First-principles data

At the r2SCAN+U level, La3YFe4O12 in Pm shows an enthalpy of formation of -2.84 eV per atom.
According to r²SCAN, HfZr3Al8 in P3m1 has a 450 nm reflectance of 54 %, a 550 nm reflectance of 55 %, a 633 nm reflectance of 55 % and a 650 nm reflectance of 55 %.
According to PET-OMat-S (machine-learned potential), CsHS in P21/m, #11 has a volume per atom of 32.4 Å³ per atom.
According to HSE06, Mg2ZnHg3O6 in C2/m, #12 (remark: doubtful: it includes the strain energy of another functional's geometry) has an enthalpy of formation of -1.29 eV per atom.
According to r2SCAN+rVV10, a rhombohedral Pd20Te7 (11-20)/monoclinic Ta2O5 (110) junction (remark: this method failed a lab check: work of separation) has a separation work of 0.89 J m⁻².
According to HSE06, RuZn4Cd2 in I4/mmm, #139 has a volume per atom of 17.2 Å³ per atom.
According to r2SCAN+rVV10, Cs3LuAs2S8 in P-1, #2 has an average Cs Bader charge of 0.83 e, an average Lu Bader charge of 2.02 e, an average As Bader charge of 1.20 e and an average S Bader charge of -0.86 e.
At the HSE06 level, Ga3B2As4Sb in Imm2, #44 shows an enthalpy of formation of -0.08 eV per atom.